First-principles data

Crystal	Space group	Method	Result
SnGeTeS3	P1	DFT-HSE06	volume of the conventional unit cell (6 atoms) 181.4 Å³; volume per atom 30.24 Å³
Ni3BiSb2Te	P3m1	DFT-r2SCAN	unit cell volume (7 atoms) 143.1 Å³
cubic BaF2	Fm-3m	DFT (LDA)	volume of the conventional unit cell (12 atoms) 220.6 Å³
NbTaC2	P4/mmm	optB86b-vdW	cell volume V 44.63 Å³; number of formula units Z 1